We ran DFT-r2SCAN on As2V [C2/m, #12] and found that its compression modulus is 130 GPa.
When a (0001)-oriented surface of 3R-AgO2Rh (Ag-terminated, with O beneath, from the bulk band edges) is calculated with DFT-r2SCAN, the valence band maximum below the vacuum level is 5.26 eV.
We ran DFT-PBEsol on Sc5PSe4 [I4/m] (+1.6% uniaxial strain along [100]) and found that its D(E) averaged from about 0.2 eV below to about 0.2 eV above EF is 0.513 states/eV per atom, its ΔE vs. the undeformed cell is 2.068 meV/atom and its σ_uniaxial (tensile > 0) is 2.143 GPa.
We ran DFT-HSE06 on a (011)-oriented surface of F5SbSr [Pbcm, #57] (F-terminated, with 2 F beneath, from the bulk band edges) and found that its E_vac − E_CBM is 1.56 eV.
We ran r2SCAN+rVV10 on Pb2La4I3 [P-3m1] and found that its formation enthalpy is -1.26 eV per atom.
When Pd5SnTe2 [I4/mmm, #139] ((001) biaxial strain, ε = -2%) is calculated with OFR2, the D(E) averaged from about 0.2 eV below to about 0.2 eV above EF is 0.314 states/eV per atom.
When ordered Sn0.125Ge0.875Te [R3m, #160] is calculated with r2SCAN+rVV10, the energy separation ΔE to the next valence band is 0.34 eV.
We ran r2SCAN+U on alpha-Sr2VO4 [I4/mmm] and found that its phonon contribution to the Helmholtz free energy (T = 50 K) is 56 meV/atom, its phonon contribution to the Helmholtz free energy (T = 100 K) is 54 meV/atom, its phonon contribution to the Helmholtz free energy (T = 200 K) is 44 meV/atom, its phonon contribution to the Helmholtz free energy (T = 298 K) is 24 meV/atom, its phonon contribution to the Helmholtz free energy (T = 600 K) is -72 meV/atom and its phonon contribution to the Helmholtz free energy (T = 1000 K) is -258 meV/atom.
When a (101)-oriented surface of Co2Sn2Th [P4/nmm, #129] (Th-terminated, with CoSn beneath) is calculated with DFT-r2SCAN, the local moment on the cobalt atoms nearest the surface is 1.42 Bohr magnetons.
We ran r2SCAN+rVV10 on amorphous Si75P25 oxide (remark: a learned potential made the glass) and found that its density ρ is 2.26 g/cm3.
When LiCuO [I4/mmm] (temperature: 300) is calculated with Boltzmann equation in the hybrid HSE06, the average lattice thermal conductivity at 300 K from the Boltzmann transport equation (HSE06) is 7.06 W/m·K, the min. principal κL (300 K, BTE, HSE06) is 6.05 W/m·K, the max-to-min anisotropy ratio of the phonon thermal conductivity at 300 K from HSE06 BTE calculations is 1.25, the average phonon broadening relative to mode frequency at 300 K from the BTE with the HSE06 hybrid functional is 2.71 % and the off-diagonal share of the lattice thermal conductivity at 300 K in an HSE06 BTE calculation is 4.36 %.
We ran r2SCAN+rVV10 on YMg2O2(PO4) [P-1] and found that its mean atomic volume is 11.2 Å³ per atom.